Simulation summary

Q: What does GW (G0W0 from r²SCAN) give for PbFe2S4 (I4/m)?
A: The calculated band gap is 1.30 eV.

Task: estimate the r²SCAN with HSE06 band edges result for a vacancy on the selenium sublattice (V$_\text{Se}$) in bytízite (Cu$_{3}$SbSe$_{3}$) (8d site (0.16, 0.06, 0.84), growth conditions most favorable to the defect) (remark: further charges may be stable).
Answer: formation energy at the VBM for charge state 0 1.72 eV

Q: What does r²SCAN give for WPt$_{2}$Zn (No. 123)?
A: The tungsten 5d density of states at the Fermi energy per eV per tungsten atom is 0.84, the platinum 5d density of states at the Fermi energy per eV per platinum atom is 0.36 and the zinc 3d density of states at the Fermi energy per eV per zinc atom is 0.009.

Q: What does r²SCAN give for Gd$_{2}$BiO$_{2}$ (No. 139)?
A: The AFM–PM transition temperature T$_{N}$ is 16 K, the magnetic ordering temperature in the mean-field approximation is 26 K, the paramagnetic Curie temperature θ$_{p}$ is -37 K, the magnon bandwidth is 2.9 meV and the maximum magnon velocity is 1.2 km s⁻¹.
In experiments on it, the Néel temperature is 10.1 K (ThCr2Si2 type) and the Curie-Weiss temperature is -25 K (ThCr2Si2 type).

Q: What does r²SCAN+rVV10 give for Cs$_{2}$Cd$_{2}$Te$_{2}$S (No. 12)?
A: The electron effective mass along [010] is 0.21 m_e, the conduction-band effective mass at 7° from the a axis is 0.48 m_e and the electron effective mass in a direction tilted 7 degrees from the perpendicular to the ab plane is 3.8 m_e.

Q: What does r²SCAN give for K$_{2}$Al$_{2}$O(PO$_{4}$)$_{2}$ (No. 2)?
A: The ΔE$_{hull}$ is 18 meV atom⁻¹, the cohesive energy (E$_{coh}$) is 5.52 eV atom⁻¹ and the volumetric mass density is 2.54 g/cc.

Task: estimate the r²SCAN result for CaAuP (P63/mmc).
Answer: majority-minus-minority spin polarisation of the current 0.00 %, minimum plasma frequency over all directions 0.49 eV, largest principal value of the plasma frequency tensor 1.47 eV, ρλ figure of merit 210.6 10⁻¹⁶ Ω m², resistivity–mean free path product along the most favorable axis 160.5 10⁻¹⁶ Ω m² and ρλ along the worst axis 560.9 10⁻¹⁶ Ω m²

Q: What does r²SCAN with HSE06 band edges give for a vacancy on the zinc sublattice (V$_\text{Zn}$) in ZnGa$_{2}$O$_{4}$ (zinc gallium oxide) (No. 74) (at the chemical potential limit most favorable to the defect) (remark: further charges may be stable)?
A: The formation energy at the VBM for charge state +2 is 4.49 eV, the formation energy at the VBM for charge state +1 is 5.32 eV, the formation energy at the VBM for charge state 0 is 4.36 eV, the formation energy at the VBM for charge state -1 is 5.06 eV and the formation energy at the VBM for charge state -2 is 6.25 eV.

Q: What does r²SCAN give for Hg$_{2}$Al$_{5}$In$_{3}$Sb$_{8}$Te$_{2}$ (No. 6)?
A: The mean atomic volume is 32.2 Å³/atom.

Task: estimate the r²SCAN with HSE06 band edges result for bismuth-site tin (Sn$_\text{Bi}$) in BiSb$_{3}$O$_{9}$ (No. 11).
Answer: ZPL position for hole capture by a center of charge -1 2.27 eV, reorganization energy for hole capture by the q = -1 defect 0.76 eV, mean phonon energy E$_{ph}$ for capture of a hole by the -1 charge state 58 meV, HR factor S, lower limit (h⁺ capture, charge state -1) 13.2, classical nonradiative hole-trapping barrier (defect charge -1 before capture) 0.74 eV and emission maximum assuming radiative hole capture by a center of charge -1 1.50 eV

Task: estimate the r²SCAN+rVV10 result for Au(AsF6)F (P21/c).
Answer: F 2p orbital occupancy per atom 5.5 and normalized first moment of the occupied F 2p projected density of states about the VBM -4.01 eV

Q: What does r²SCAN give for LiRa$_{4}$Bi$_{3}$O$_{12}$ (No. 229)?
A: The highest Bi NQR frequency is 88.3 MHz.

Q: What does linear response in r²SCAN give for MgNbB4 (Pmmm)?
A: The electron-phonon coupling strength is 0.29.

Task: estimate the r²SCAN result for MgNbCoIr (No. 216).
Answer: real permittivity ε′ at 633 nm 16 and imaginary part of the dielectric function at 633 nm 23

Task: estimate the r²SCAN result for a random solid solution of Co$_{0.492}$Au$_{0.508}$ (No. 225).
Answer: mean abs. μ$_{spin}$ in Co spheres 2.06 Bohr magnetons

Q: What does r²SCAN+U give for K$_{2}$CuSi$_{4}$O$_{10}$ (No. 11)?
A: The paramagnetic Curie temperature θ$_{p}$ is -1.1 K.

Q: What does r²SCAN give for HfNi$_{6}$Al$_{6}$ (No. 71)?
A: The nearest-neighbour Ni–Al distance is 2.43 Å, the shortest Ni–Ni distance is 2.43 Å and the nearest-neighbour Hf–Al distance is 2.76 Å.

Q: What does SevenNet-0 (machine-learned potential) give for In$_{5}$BP$_{3}$Sb$_{3}$ (No. 156)?
A: The softest optical mode frequency at q = 0 (negative if unstable) is 17.15 cm-1.

Task: estimate the r²SCAN result for RbUBS4 (P21/m).
Answer: hole effective mass along the b axis 3.8 m_e and effective mass of holes at an angle of 11° to [10$\bar{1}$] 38 m_e

Task: estimate the r²SCAN+D3(BJ) result for selenium-site bismuth (Bi$_\text{Se}$) in Hf$_{2}$TiS$_{4}$Se$_{2}$ (No. 164) (1 of 8 replaced).
Answer: a-axis lattice constant 3.586 Å, c-axis lattice parameter 18.05 Å, doped-site bond distance d$_{avg}$, averaged over the 3 nearest neighbours 3.038 Å and relative change in volume per atom 0.943 %

Task: estimate the r²SCAN+rVV10 result for HfTeSe (No. 12) (absolute temperature 600 K).
Answer: median mean free path (MFP) of heat-conducting phonons 28 nm, κ-weighted median phonon speed 1.8 km s⁻¹ and κ-weighted median phonon relaxation time 11 ps

Q: What does r²SCAN+rVV10 give for a bilayer with PtSeS on top of Mo$_{0.75}$W$_{0.25}$S$_{2}$?
A: The interlayer binding energy is 16.02 meV/Å², the separation between the two sheets is 3.358 Å and the interlayer dipole step is 0.032 eV.

Task: estimate the r²SCAN result for the (010) facet of β-zinc(II) oxalate (2 O termination above C).
Answer: perpendicular relaxation of the outermost oxygen atoms away from the slab's central plane 0.03 Å

Task: estimate the r²SCAN+rVV10 with dielectric-dependent hybrid r²SCAN band edges result for P-4m2 AlGaAs2(100) [zincblende (110)] on I-42d ZnSnAs2(110) (remark: not checked against measurements).
Answer: valence band offset (film relative to the substrate) -0.48 eV and conduction band offset (film relative to the substrate) 0.75 eV